- K2Ag (P6/mmm): r2SCAN meta-GGA unit cell volume (3 atoms) 113.7 Å³